DFT results

We ran HSE06 hybrid DFT on Sr2SeF2 in No. 139 (remark: doubtful: it includes the strain energy of another functional's geometry) and found that its heat of formation is -3.30 eV/atom.

When holes in ZnIn2Se2S2 in P1 is calculated with r²SCAN with spin–orbit coupling, the 300 K Seebeck coefficient when doped to 1e+18 carriers per cubic centimeter is 477 μV/K, the 300 K Seebeck coefficient when doped to 1e+19 carriers per cubic centimeter is 286 μV/K, the 300 K Seebeck coefficient when doped to 1e+20 carriers per cubic centimeter is 135 μV/K and the 300 K Seebeck coefficient when doped to 1e+21 carriers per cubic centimeter is 59 μV/K.